Computed values

When Fe-langasite Sr3Fe3SbSi2O14 is calculated with r2SCAN+U+rVV10, the unit cell volume (Z = 1) is 306.6 Å³.

We ran AM05 on tetragonal Ti2Ru3AgAl2 [I-4m2, No. 119] and found that its unit cell volume is 225.2 Å³, its number of formula units Z is 2 and its volume per atom is 14.08 Å³.

When rhombohedral ordered AlP0.75Sb0.25 [R3m, No. 160] is calculated with GFN1-xTB (tight binding), the unit cell volume (hexagonal axes, 24 atoms) is 532.3 Å³.

When monoclinic Ag2CuCoO4 [P2/m, No. 10] is calculated with r2SCAN+U, the unit cell volume is 90.24 Å³, the number of atoms in the cell is 8 and the volume per atom is 11.28 Å³.

We ran MACE-MPA-0 (machine-learned potential) on Cd4TeSe3 [P-43m] and found that its unit cell volume is 254.4 Å³ and its number of formula units Z is 1.

We ran MS0 on tetragonal IrPt2 [I4/mmm, No. 139] and found that its unit cell volume (6 atoms) is 86.42 Å³.

We ran BLYP+U+D4 on monoclinic MgZn3Se4 [Cc, No. 9] and found that its unit cell volume is 763.6 Å³ and its number of formula units Z is 4.

When rhombohedral Nb2V3Mo [R-3m, No. 166] is calculated with SevenNet-0 (machine-learned potential), the unit cell volume (hexagonal axes, Z = 3) is 282.3 Å³.

When UPS [I4/mmm] is calculated with MACE-MPA-0 (machine-learned potential), the unit cell volume is 221.2 Å³ and the number of atoms in the cell is 12.

We ran PET-OMat-S (machine-learned potential) on AlIn3Se4 [Pm-3m] and found that its unit cell volume is 199.1 Å³ and its number of formula units Z is 1.

We ran r2SCAN on orthorhombic Mg2MnPd5 [Pbam, No. 55] and found that its unit cell volume is 243.7 Å³ and its number of atoms in the cell is 16.

We ran r2SCAN on trigonal ordered In0.5Ga0.5N [P3m1, No. 156] and found that its unit cell volume (4 atoms) is 54.26 Å³ and its volume per atom is 13.57 Å³.

We ran LDA on trigonal stannic oxide [P3221, No. 154] and found that its unit cell volume (9 atoms) is 138.8 Å³.

When rhombohedral MnV2O7 [R-3, No. 148] is calculated with r2SCAN+U, the unit cell volume (hexagonal axes) is 454.8 Å³, the number of formula units Z is 3 and the volume per atom is 15.16 Å³.

We ran PET-OMAD-S (machine-learned potential) on GaAlSb2 [P-4m2] and found that its unit cell volume (4 atoms) is 115.3 Å³.

We ran HSE06 on cubic ZrCo4Cu [F-43m, No. 216] (remark: doubtful) and found that its unit cell volume (24 atoms) is 327.3 Å³.

When monoclinic V2Mo2O11 [C2/m, No. 12] is calculated with r2SCAN+U, the unit cell volume (30 atoms) is 404.4 Å³.

When tetragonal Co4AgCu3 [I4/mmm, No. 139] is calculated with SevenNet-l3i5 (machine-learned potential), the unit cell volume (16 atoms) is 196.8 Å³.

We ran vdW-DF3-opt2 on tetragonal CdGa2SiAs4 [I-42m, No. 121] and found that its unit cell volume (Z = 2) is 380.9 Å³.

When cubic Ta3NbCo4Ge4 [P-43m, No. 215] is calculated with LDA, the unit cell volume is 175.5 Å³, the number of atoms in the cell is 12 and the volume per atom is 14.62 Å³.

We ran r2SCAN on rhombohedral Cs8Ga11Cl [R-3c, No. 167] and found that its unit cell volume (hexagonal axes, Z = 6) is 4412 Å³.

When orthorhombic MnAuSe2 [Ibam, No. 72] is calculated with r2SCAN+rVV10, the unit cell volume (16 atoms) is 371.0 Å³.

When monoclinic Rb2PdCd2Cl8 [C2/m, No. 12] is calculated with r2SCAN+D3(BJ)-ATM, the unit cell volume is 679.7 Å³ and the number of formula units Z is 2.

We ran PBE on orthorhombic lithium trisulfide [Cmc21, No. 36] and found that its unit cell volume is 387.8 Å³ and its number of atoms in the cell is 20.